Calculated properties

With DD-RSH-CAM, we obtain for monoclinic Mg5ZnO6 (C2/m) a computed electronic band gap from the dielectric-dependent range-separated hybrid DD-RSH-CAM of 7.44 eV.